First-principles data

| Crystal | Symmetry | Case | Theory | Result | experiment |
|---|---|---|---|---|---|
| Li6YScO6 | R3 | - | r²SCAN | density 3.14 g/cm³; cohesive energy 5.10 eV/atom | - |
| MnNb3O6 | C2/m | - | r²SCAN+U | density 6.03 g/cm³ | - |
| U3IrHg5 | P-62m | - | GGA-PBE | density 15.60 g/cm³; energy above competing phases 112 meV/atom; cohesive energy 3.01 eV/atom; states at Fermi level 1.45 per eV per atom | - |
| MnNi5CuAl | Immm | - | r²SCAN | density 8.15 g/cm³; energy above competing phases 37 meV/atom; cohesive energy 4.51 eV/atom; states at Fermi level 0.60 per eV per atom | - |
| ThCr2Si2-type ScCo2Si2 | - | - | GGA-PBE | density 5.32 g/cm³; energy above competing phases -39 meV/atom; cohesive energy 5.44 eV/atom; states at Fermi level 0.53 per eV per atom | - |
| Ag4Mn3O8 | P4132 | - | r²SCAN+U | density 6.53 g/cm³; energy above competing phases 50 meV/atom | - |
| calcium metaphosphate | P41212 | NSP calculation | r²SCAN | density 2.54 g/cm³; cohesive energy 5.57 eV/atom | CaP2O6 (phase not stated): density = 2.82 g/cm³ (298 K) |
| Ca2ZnN2 | I4/mmm | - | r²SCAN+rVV10 | density 3.65 g/cm³; energy above competing phases -113 meV/atom; cohesive energy 4.05 eV/atom | - |
| brannerite-type ZnV2O6 | C2/m | - | r²SCAN | density 4.36 g/cm³; energy above competing phases 4 meV/atom; cohesive energy 5.43 eV/atom | ZnV2O6 (C2): density = 4.38 g/cm³ (single crystal, X-ray density) |
| Cs2NaWCl6 | Fm-3m | - | r²SCAN+rVV10 | density 4.13 g/cm³; energy above competing phases 27 meV/atom; cohesive energy 3.73 eV/atom | - |
| Ta4NiGe | I422 | - | r²SCAN | density 14.70 g/cm³; cohesive energy 7.09 eV/atom; states at Fermi level 0.472 per eV per atom | - |
| In3Te2Se2 | P-3m1 | - | optB86b-vdW | density 5.57 g/cm³; energy above competing phases 85 meV/atom; states at Fermi level 0.51 per eV per atom | - |